Calculated properties

Task: estimate the r2SCAN result for SrB$_{4}$O$_{7}$ (No. 31).
Answer: volume of the unit cell 201.4 Å³, number of formula units Z 2 and volume per atom 8.390 Å³

Q: What does r2SCAN give for AlB$_{8}$ (No. 2)?
A: The volume of the unit cell (63 atoms) is 499.6 Å³.

Q: What does r2SCAN give for monoclinic Ga$_{2}$S$_{3}$ (No. 9)?
A: The volume of the unit cell (Z = 4) is 439.4 Å³.

Task: estimate the r2SCAN result for Cs$_{3}$KCo$_{2}$W$_{2}$N$_{7}$ (No. 63).
Answer: volume of the unit cell (Z = 4) 1229 Å³ and volume per atom 20.48 Å³

Q: What does PBEsol give for Ti$_{3}$VO$_{8}$ (No. 12)?
A: The volume of the unit cell (24 atoms) is 244.5 Å³ and the volume per atom is 10.19 Å³.

Q: What does LDA give for TiWS$_{3}$Se (No. 156)?
A: The volume of the unit cell is 106.9 Å³, the number of atoms in the cell is 6 and the volume per atom is 17.82 Å³.

Q: What does PBE+U give for Eu6Ru12PdZn4 (Im-3m)?
A: The volume of the unit cell (Z = 2) is 865.7 Å³.

Task: estimate the PBEsol result for CoFe (R-3m).
Answer: volume of the unit cell (hexagonal axes) 65.69 Å³ and number of atoms in the cell 6

Task: estimate the r2SCAN+rVV10 result for InThMo$_{2}$N$_{5}$ (No. 146).
Answer: volume of the unit cell (hexagonal axes) 2132 Å³ and number of atoms in the cell 162

Q: What does r2SCAN give for Ac$_{2}$HgZn (No. 225)?
A: The volume of the unit cell is 503.0 Å³ and the number of formula units Z is 4.

Task: estimate the r2SCAN+U result for Mg$_{3}$MoO$_{6}$ (No. 148).
Answer: volume of the unit cell (hexagonal axes, 60 atoms) 649.2 Å³

Q: What does LDA give for Sn$_{2}$SSe (No. 26)?
A: The volume of the unit cell is 194.9 Å³ and the number of formula units Z is 2.

Task: estimate the MACE-MPA-0 (machine-learned potential) result for ThSnSe3 (P21/m).
Answer: volume of the unit cell 288.3 Å³ and number of formula units Z 2

Task: estimate the r2SCAN result for K3TlF6 (Pn-3).
Answer: volume of the unit cell (Z = 4) 754.0 Å³ and volume per atom 18.85 Å³

Task: estimate the GFN1-xTB (tight binding) result for W$_{3}$MoSe$_{8}$ (No. 25).
Answer: volume of the unit cell 228.5 Å³ and number of formula units Z 1

Q: What does HSE06 give for LiZnSO4F (C2/c)?
A: The volume of the unit cell is 371.2 Å³ and the number of atoms in the cell is 32.

Task: estimate the PBEsol result for TlInF3 (C2/m).
Answer: volume of the unit cell 370.9 Å³, number of atoms in the cell 20 and volume per atom 18.54 Å³

Q: What does HSEsol give for LiNbI$_{2}$Br$_{4}$ (No. 5)?
A: The volume of the unit cell is 526.9 Å³, the number of atoms in the cell is 16 and the volume per atom is 32.93 Å³.

Q: What does PBEsol give for Ti$_{2}$PdNiZn$_{2}$In$_{2}$ (No. 115)?
A: The volume of the unit cell is 123.4 Å³ and the number of formula units Z is 1.

Q: What does PBE+D3(BJ) give for InTe (No. 194)?
A: The volume of the unit cell (Z = 2) is 119.6 Å³.

Task: estimate the r2SCAN+D3(BJ) result for In2TeSe (P3m1).
Answer: volume of the unit cell 522.5 Å³, number of formula units Z 4 and volume per atom 32.66 Å³

Task: estimate the HSE06 result for La(CN$_{2}$)F (No. 63).
Answer: volume of the unit cell (20 atoms) 265.0 Å³ and volume per atom 13.25 Å³

Task: estimate the r2SCAN result for CuGeAsTe (R3m).
Answer: volume of the unit cell (hexagonal axes, Z = 3) 294.4 Å³

Q: What does MACE-MPA-0 (machine-learned potential) give for ordered Ga$_{0.2}$Al$_{0.8}$P (No. 8)?
A: The volume of the unit cell (20 atoms) is 414.9 Å³ and the volume per atom is 20.74 Å³.

Task: estimate the PBE result for Mg$_{2}$ZnS$_{3}$ (No. 164).
Answer: volume of the unit cell (Z = 1) 104.6 Å³

Task: estimate the r2SCAN result for Co8Ge (I4/mmm).
Answer: volume of the unit cell (Z = 2) 200.2 Å³

Task: estimate the r2SCAN result for KP$_{2}$N$_{3}$F$_{2}$ (No. 150).
Answer: volume of the unit cell (Z = 1) 104.1 Å³

Task: estimate the PET-OMat-S (machine-learned potential) result for MnZnSe$_{2}$ (No. 12).
Answer: volume of the unit cell 158.9 Å³, number of atoms in the cell 8 and volume per atom 19.86 Å³

Q: What does PBE+D3(BJ) give for ordered In$_{0.75}$Ga$_{0.25}$Se$_{0.75}$S$_{0.25}$ (No. 156)?
A: The volume of the unit cell (8 atoms) is 218.5 Å³.

Q: What does r2SCAN give for Fr$_{2}$AgYBr$_{2}$Cl$_{4}$ (No. 139)?
A: The volume of the unit cell (Z = 2) is 659.0 Å³.

Task: estimate the PBE result for ScMgPd (No. 189).
Answer: volume of the unit cell 175.5 Å³ and number of atoms in the cell 9

Q: What does HSE03 give for AgCuNi2O4 (P-6m2)?
A: The volume of the unit cell is 88.35 Å³ and the number of formula units Z is 1.